Computed values

Compound & Symmetry & Case & Method & Remark & γ_surf [J m⁻²] \\
\hline
Bi8In3IrTa3SbO28 & P1 & (1-11) surface & r2SCAN meta-GGA & perhaps lowered by a distortion & 0.93 \\
Nb3Mn3C & #109 & (211) slab & r2SCAN meta-GGA & - & 2.65 \\